Simulation summary

[DFT (r2SCAN)] CdCrO4 [Cmcm]: shear modulus G = 26.8 GPa, Young's modulus = 69.8 GPa, Poisson's ratio = 0.30, theoretical density = 4.41 g/cm^3, bulk modulus (K) = 52.5 GPa, AU = 0.67 [lab value: density 4.5 g/cm³ (orthorhombic, 298 K)]